First-principles data

r²SCAN+rVV10 run on Fr2LiPuBr6 (Fm-3m) finished: unit cell volume (Z = 4) = 1382 Å³
GFN1-xTB (tight binding) run on Pb6SSe3Te2 (Pm) finished: unit cell volume = 323.8 Å³, number of atoms in the cell = 12
DFT (r2SCAN) run on CrMoO4 (Pnc2) finished: unit cell volume (12 atoms) = 125.3 Å³
DFT (r2SCAN) run on Au2MgY (Fm-3m) finished: unit cell volume (Z = 4) = 328.2 Å³